First-principles data

With r²SCAN+rVV10, we obtain for Ba3Ni2Sb4 (C2/m) a CIE L* of 64, a redness (a*) of -1, a CIELAB yellow-blue coordinate b* of 0.00 and a metric chroma C*_ab of 1. With TM, we obtain for tetragonal Ti4CrWGa4 (P4/m) a formation energy of -0.36 eV atom⁻¹.